DFT results

Pt3AgGa2 [P4/mmm]
functional: r2SCAN
4p orbital population per Ga atom (occupied states): 2.2
gallium 4p band centre (filled states only, Fermi level at zero): -5.44 eV

NdZnSbO [No. 129], evaluated at temperature T = 300 K
functional: r2SCAN
median mean free path of heat carriers: 12 nm
median group velocity vg of the heat carriers: 2.0 km s⁻¹
median lifetime of the phonons responsible for heat conduction: 6.9 ps